First-principles data

Ag6Au2Al in Immm; r2SCAN meta-GGA; Au–neighbour distance averaged over the 12 closest atoms: 2.904 Å
Y3Zn2Al2Si4P in R3m; Meep, on r²SCAN; wire-grid polarisation extinction ratio for 365 nm light: 38.8 dB; transmission of the wire grid at 365 nm: 63 %
NiSnO3 in R-3; HSE06 hybrid DFT; largest absolute integrated magnetization in any Ni atomic sphere: 1.73 μ_B
Sc2HfZr4Ti in P4/mmm; r2SCAN meta-GGA; electronic density of states N(E_F) with SO coupling: 1.33 per eV per atom; atomization energy per atom with SOC: 5.04 eV per atom
Hf2SiC in P6_3/mmc; RPA@r²SCAN; enthalpy of formation: -0.80 eV per atom
Ca2Al2Hf2O9 in Pbcn, Hf_Ca; r²SCAN with HSE06 band edges; ε(-/2-) − E_v: 6.58 eV
Ir(001) coating on HfSiO4(101) (zircon type); r²SCAN+rVV10; interfacial spacing d: 2.09 Å
Mg2In9Bi in P4/mmm; r2SCAN meta-GGA; ω_p: 6.92 eV; rms electron group velocity at E_F: 10.4 ×10⁵ m/s; ρ·λ: 11.4 ×10⁻¹⁶ Ω m²; lowest free-carrier plasma energy: 6.18 eV; plasma frequency along the direction where it is highest: 7.26 eV; ρ × λ (best axis): 10.5 ×10⁻¹⁶ Ω m²
Sc6AgGa3 in P2_1/m; r2SCAN meta-GGA; net magnetic moment μ: 0.14 Bohr magnetons per atom
kotulskite (PdTe) in P6_3/mmc; r2SCAN meta-GGA; enthalpy of formation: -0.36 eV per atom [experimental value: formation enthalpy = -39 kJ/mol (298 K)]
Ta2Au in Fmmm; OFR2; density of states within about 0.2 eV of the Fermi energy: 0.641 states/eV per atom; mean carrier speed at the Fermi energy: 5.117 10⁵ m/s
Sr2Pt4InBi3 in P-4m2; r²SCAN+rVV10; spectral reflectance R(λ) at 450 nm: 40 %; spectral reflectance R(λ) at 550 nm: 51 %; spectral reflectance R(λ) at 633 nm: 57 %; spectral reflectance R(λ) at 650 nm: 57 %